We ran LDA+U on Cu₂MgS₂Se₂Ti (space group Fmm2) (remark: doubtful) and found that its reciprocal of the direction-averaged inverse hole effective mass is 1.008 mₑ. When Li5NI2 (space group Immm) is calculated with LAK (remark: doubtful), the reciprocal of the direction-averaged inverse hole effective mass is 3.923 mₑ. We ran MS-B86bl on BeMg3Te4 (space group I-42m) and found that its reciprocal of the direction-averaged inverse hole effective mass is 0.427 mₑ. We ran PBEsol+D3(BJ) on HgSeTe₂Zn₂ (space group Imm2) and found that its reciprocal of the direction-averaged inverse hole effective mass is 0.082 mₑ. We ran r2SCAN meta-GGA on keutschite (AgAsCu₂S₄) and found that its reciprocal of the direction-averaged inverse hole effective mass is 0.214 mₑ. We ran r2SCAN+rVV10 on C₁₂H₃₆Cl₁₂O₆S₆Tc₃ (space group P-1) (at a pressure of 3 GPa) (remark: doubtful) and found that its reciprocal of the direction-averaged inverse hole effective mass is 4.514 mₑ. We ran mBJ on MgO₄Sr (space group C2) and found that its reciprocal of the direction-averaged inverse hole effective mass is 2.268 mₑ. We ran r2SCAN+D3(BJ) on BaBiFMg (space group P4/nmm) and found that its reciprocal of the direction-averaged inverse hole effective mass is 0.397 mₑ. When Ag₃F₇Zn₂ (space group I4/mmm) is calculated with optB88-vdW, the reciprocal of the direction-averaged inverse hole effective mass is 4.553 mₑ. When NaSrScF6 (space group P312) is calculated with r2SCAN meta-GGA (remark: doubtful), the reciprocal of the direction-averaged inverse hole effective mass is 7.315 mₑ. When BiO₆SbZn₂ (space group R-3) is calculated with mBJ, the reciprocal of the direction-averaged inverse hole effective mass is 1.512 mₑ and the median photon energy of the optical transitions is 7.967 eV. We ran v2-sregTM on F₅MgSb (space group Immm) (remark: doubtful) and found that its reciprocal of the direction-averaged inverse hole effective mass is 1.948 mₑ. We ran rVV10 on Cl₂F₃ISi (space group Cmce) and found that its reciprocal of the direction-averaged inverse hole effective mass is 1.329 mₑ. When RbInHf2O6 (space group P4/mmm) is calculated with DFT (PBEsol) (remark: doubtful), the reciprocal of the direction-averaged inverse hole effective mass is 1.748 mₑ. We ran r2SCAN meta-GGA on CaO₄Sb (space group P-1) (remark: doubtful) and found that its reciprocal of the direction-averaged inverse hole effective mass is 6.707 mₑ. When PbS₃Se₂Zn₄ (space group R3m) is calculated with vdW-DF-cx, the reciprocal of the direction-averaged inverse hole effective mass is 0.502 mₑ.